Computed values

formula  symmetry  case  functional  remark  result
a-Se$_{45}$Te$_{28}$Ge$_{27}$  -  -  r2SCAN+rVV10  a learned potential made the glass; this method failed its lab check; its conductivities tend to be low  Allen-Feldman thermal conductivity at 600 K 0.130 W/(m·K)
SrHfAs$_2$ (strontium hafnium arsenide)  R$\bar{3}$m  -  r2SCAN meta-GGA  -  reflectance dip wavelength 420 nm; minimum reflectance of the dip 26 %
RbCa(NH$_2$)$_3$  C2/c  -  r2SCAN shifted to the HSE06 gap  -  refractive index at 589 nm normal to the bc plane 1.63; refractive index along the b axis at 589 nm 1.64; refractive index n$_c$ at 589 nm 1.70
Zn$_2$GaPN$_4$  I$\bar{4}$  evaluated at temperature T = 600 K  r2SCAN meta-GGA  -  lattice component of thermal conductivity (κ$_l$) 18 W/(m·K); isotopically pure κ$_{ph}$ 19 W/(m·K); lattice thermal conductivity at a grain size of 100 nm 8.6 W/(m·K); lattice thermal diffusivity (D$_{lat}$) 5.3 mm²/s; constant-volume heat capacity 3.45 MJ/(m³ K); specific-heat-weighted anharmonic phonon linewidth in percent of frequency 1.7
fcc Cu (110) with a cubic BaZrO$_3$ (110) overlayer  -  -  r2SCAN+rVV10  it rests on a soft mode; an idealized interface; this method failed its lab check  inverse areal capacitance of the interface with ions free to relax 0.8 m²/F; ΔEOT (relaxed ions) 0.3 angstrom
LaBiO2S  P21/m  -  r2SCAN meta-GGA  -  pressure coefficient of the band gap dE_g/dP -2.7 meV/GPa; calculated slope of E$_g$ versus the natural logarithm of volume 0.20 eV; calculated a$_V$ (lowest direct gap) -0.53 eV; incompressibility K 73.2 GPa
AlN (aluminum nitride)  P6$_3$/mmc  -  PET-OMat-S (machine-learned potential)  -  lowest zone-center optical phonon frequency (negative if imaginary) 177.8 cm⁻¹
CaCu3O4  Cmmm  -1.5% uniaxial strain along [010], other dimensions held  WC  -  density of states N(E) averaged over approximately E$_F$ ± 0.2 eV 0.370 states/eV per atom; largest local spin magnetic moment μ$_{spin}$ 0.000 Bohr magnetons
Ca$_4$Au$_3$Al intermetallic  Pmm2  -  r2SCAN meta-GGA  -  ΔH$_f$ -0.7 eV per atom
Tl2ZrCl4Br2  C2/m  I substituting for Br, 1 in 8  MGGAC  -  calculated width of the largest electronic gap close to E$_F$ 3.321 eV; calculated occupied-unoccupied gap 3.321 eV
HfTi$_3$O$_8$ (hafnium titanium oxide)  P$\bar{1}$  -  r2SCAN meta-GGA  -  bulk modulus K 147 GPa
Ba$_2$Pt$_4$InSn$_3$ intermetallic  P$\bar{4}$m2  -  r2SCAN meta-GGA  -  per-atom electron population of the occupied In(5p) states 2.1; E$_F$-referenced center of mass of the occupied In 5p partial DOS -3.21 eV; per-atom electron population of the occupied Sn(5s) states 1.5; E$_F$-referenced center of mass of the occupied Sn 5s partial DOS -7.58 eV; per-atom electron population of the occupied Sn(5p) states 2.9; E$_F$-referenced center of mass of the occupied Sn 5p partial DOS -3.15 eV